First-principles data

L10 iron platinum in P4/mmm | PBEsol+DMFT at 600 K with a fixed double counting | spectral weight on magnetic ions normalised to the total at the poorer edge of the DMFT energy gap, assigned 0 if there is no gap or a broad band sets it 0.00 % | mean persistent Fe moment (DMFT) 2.66 μB